Simulation summary

r²SCAN predicts that ordered Hf₀.₅Zr₀.₅PdAuIn (P4̄m2) has a states at the Fermi level per eV per atom of its element (Hf 5d) of 0.72, a states at the Fermi level per eV per atom of its element (Zr 4d) of 0.91, a states at the Fermi level per eV per atom of its element (Pd 4d) of 0.20, a states at the Fermi level per eV per atom of its element (Au 5d) of 0.11, a states at the Fermi level per eV per atom of its element (In 5s) of 0.023 and a states at the Fermi level per eV per atom of its element (In 5p) of 0.29.
LDA predicts that AgAuIn₂ (P4/mmm) (under an applied pressure of 10 GPa) has a density of states within about 0.2 eV of the Fermi level of 0.263 states/eV per atom.
r2SCAN+U predicts that MgMnSiO₅ (P1̄) has an isochoric specific heat at 298 K of 0.708 J/(g K).
PET-OMat-S (machine-learned potential) predicts that Mn6ZnSn (P-6m2) (remark: not the ground state) has an energy of formation of 0.1 eV per atom.
r²SCAN gives HfMn₄B₂ (Cmmm) an elastic constant (C11) of 258 GPa, an elastic constant (C12) of 101 GPa, an elastic constant (C13) of 119 GPa, an elastic constant (C22) of 370 GPa, an elastic constant (C23) of 37.9 GPa and an elastic constant (C33) of 267 GPa.
r²SCAN gives Ca₂BiO₂(AsO₄) (Cmc2₁) a strongest Raman line of 813 cm-1, a strongest Raman line percent of area of 18, a strongest Raman line efficiency of 99 ×10⁻⁹ per cm per sr, a total Raman efficiency of 550 ×10⁻⁹ per cm per sr and a mean electronic permittivity of 3.54.
r²SCAN gives Nb₃P₂ (Pnma) a calculated band gap of 0.0 eV.
r2SCAN+rVV10 gives the (1 1 1) surface of sulvanite Cu₃NbTe₄ (P4̄3m) (remark: may be polar) a surface energy of 0.7 J/m².
r²SCAN predicts that TiCr5 (Cmmm) has a resistivity times mean free path along worst axis of 30.3 ×10⁻¹⁶ Ω m² and a spin polarisation of current of -23 %.
r²SCAN predicts that the Se 3d core level of Ge2TeSe (R-3m) (reference: 2H-NbSe2, in space group 194) has a binding energy from the valence band top of 54.10 eV, a binding energy shift of 1.00 eV, an initial state part of the shift of 1.09 eV and a screening part of the shift of -0.08 eV.
r²SCAN predicts that MoAl (Fd3̄m) has a states at the Fermi level per eV per atom of its element (Mo 4d) of 0.34 and a states at the Fermi level per eV per atom of its element (Al 3p) of 0.093.
PET-OMat-S (machine-learned potential) gives Ti₃MoAl₂ (P3̄m1) an energy of formation of -0.4 eV per atom.